Calculated properties

| formula | space group | theory | remark | result |
|---|---|---|---|---|
| Ga₄N₃P | No. 8 | GGA-PBEsol | - | volume of the conventional unit cell (Z = 2) 213.3 Å³ |
| OsSc₂Zn₃ | No. 123 | r²SCAN | - | volume of the conventional unit cell 99.12 Å³; number of formula units Z 1; volume per atom 16.52 Å³ |
| Pd₄NiRh | No. 38 | r²SCAN | - | volume of the conventional unit cell (Z = 2) 172.5 Å³ |
| Ga₃Co₂Fe₃ | No. 160 | r²SCAN | - | volume of the conventional unit cell (hexagonal axes, Z = 3) 290.6 Å³ |
| KSnAs | P63mc | GGA-PBE | - | volume of the conventional unit cell (Z = 2) 195.9 Å³; volume per atom 32.65 Å³ |
| FeMoB | No. 63 | r²SCAN | - | volume of the conventional unit cell (12 atoms) 130.0 Å³; volume per atom 10.83 Å³ |
| NbLi₃O₄ | No. 139 | LDA | - | volume of the conventional unit cell (Z = 2) 135.5 Å³; volume per atom 8.469 Å³ |
| InSb₂GaAlAs₅ | No. 8 | r²SCAN | - | volume of the conventional unit cell 548.9 Å³; number of atoms in the cell 20; volume per atom 27.44 Å³ |
| Au₄Cs₆BrCl | No. 139 | GGA-PBEsol | - | volume of the conventional unit cell 868.6 Å³; number of formula units Z 2 |
| ZnRhNbMg | No. 216 | r²SCAN | - | volume of the conventional unit cell 249.4 Å³; number of atoms in the cell 16 |
| GeSi₆C | No. 160 | MS1 | - | volume of the conventional unit cell (hexagonal axes, 24 atoms) 437.9 Å³ |
| Li3BN2 | I41/amd | r²SCAN | - | volume of the conventional unit cell 443.0 Å³; number of formula units Z 8 |
| Zr₂Pb₂N₃F₃ | No. 47 | GGA-PBEsol | - | volume of the conventional unit cell 149.3 Å³; number of formula units Z 1 |
| Sn₃Cu₂Ag₂Ni₈Sb | No. 139 | GGA-PBEsol | - | volume of the conventional unit cell 431.4 Å³; number of atoms in the cell 32 |
| SrBa₃O₄ | No. 221 | r²SCAN | - | volume of the conventional unit cell (8 atoms) 163.0 Å³ |
| RhCaAs₂ | No. 62 | r²SCAN | - | volume of the conventional unit cell 324.3 Å³; number of atoms in the cell 16 |
| AlAg₄La | No. 216 | r²SCAN | - | volume of the conventional unit cell (Z = 4) 492.7 Å³ |
| RbCsS₂ | No. 44 | SevenNet-0 (machine-learned potential) | - | volume of the conventional unit cell 335.5 Å³; number of formula units Z 2 |
| Li2BeSe2 | P-4m2 | HSE06 | - | volume of the conventional unit cell (Z = 1) 85.10 Å³; volume per atom 17.02 Å³ |
| MnPdF4 | P-421m | r2SCAN+U | - | volume of the conventional unit cell (Z = 2) 163.1 Å³ |
| Co₂TmB₂C | No. 139 | r²SCAN | doubtful | volume of the conventional unit cell (12 atoms) 125.8 Å³ |
| delafossite AlCuO₂ | No. 166 | rigid-ion Morse (force field) | - | volume of the conventional unit cell (hexagonal axes, 12 atoms) 118.1 Å³ |
| Cu₃MnTe₄ | No. 215 | r²SCAN | doubtful | volume of the conventional unit cell 198.5 Å³; number of formula units Z 1 |
| Rh4CuZnGa2 | P4/mmm | rMS-RPBEl | - | volume of the conventional unit cell (8 atoms) 106.2 Å³; volume per atom 13.27 Å³ |
| Zr₂Hf₂C₂SO | No. 10 | r²SCAN | - | volume of the conventional unit cell 220.9 Å³; number of formula units Z 2 |
| V₇HfGd₇SiO₃₂ | No. 42 | HSE06 | - | volume of the conventional unit cell (192 atoms) 2623 Å³; volume per atom 13.66 Å³ |
| Bi₂TaYO₈ | No. 71 | SevenNet-0 (machine-learned potential) | - | volume of the conventional unit cell 711.3 Å³; number of formula units Z 4 |
| wurtzite GaN | P63mc | GAM | - | volume of the conventional unit cell 48.48 Å³; number of atoms in the cell 4 |
| Bi₂Se₂S | No. 62 | r2SCAN+rVV10 | - | volume of the conventional unit cell 551.8 Å³; number of atoms in the cell 20 |
| InScS₂ | No. 166 | GGA-PBEsol | - | volume of the conventional unit cell (hexagonal axes, 12 atoms) 259.0 Å³ |
| Pb2TiSnO6 | Fm-3m | GGA-PBE | - | volume of the conventional unit cell 528.3 Å³; number of atoms in the cell 40; volume per atom 13.21 Å³ |
| AlAgSiS₄ | No. 82 | r²SCAN | - | volume of the conventional unit cell 299.7 Å³; number of atoms in the cell 14 |